Computed values

amorphous Ti56Co44
functional: r²SCAN
remark: a learned potential made the glass
specific mass: 6.37 g cm⁻³

GaNb4Se8 (F-43m)
functional: r²SCAN
volumetric mass density: 6.17 g cm⁻³
cohesive energy: 4.72 eV/atom

orthorhombic hafnium niobium iron germanide (Hf2NbFe4Ge4) (Immm)
functional: PBEsol
volumetric mass density: 10.17 g cm⁻³
mean nearest-neighbor separation: 2.451 angstrom
unit-cell parameter a: 3.834 angstrom
cell parameter along the b axis: 6.475 angstrom
c-axis length: 12.68 angstrom
avg. NN distance at the Nb site (6 neighbors): 2.702 angstrom

orthorhombic copper manganese oxide (CuMnO3) (Imm2)
functional: r2SCAN+U
volumetric mass density: 5.94 g cm⁻³

Gd3Ga5O12 (Ia-3d)
functional: HSE06
volumetric mass density: 7.09 g cm⁻³
decomposition energy ΔEd (compound minus competing phases): -50 meV/atom
experiment: density = 7.09 g/cm³ (garnet, 293 K)

tetragonal intermetallic NbRu2Cu (P4/mmm)
functional: r²SCAN
volumetric mass density: 10.64 g cm⁻³
mean nearest-neighbor separation: 2.673 angstrom
unit-cell parameter a: 3.931 angstrom
c-axis length: 3.623 angstrom
avg. NN distance at the Ru site (12 neighbors): 2.708 angstrom

orthorhombic intermetallic MgCo2ZnIn4 (Pnnm)
functional: r²SCAN
volumetric mass density: 7.24 g cm⁻³
cohesive energy: 2.83 eV/atom
total density of states (TDOS) at EF: 0.299 per eV per atom

orthorhombic Ca2InGaON2 (Pnma)
functional: r²SCAN
volumetric mass density: 4.89 g cm⁻³
cohesive energy: 4.38 eV/atom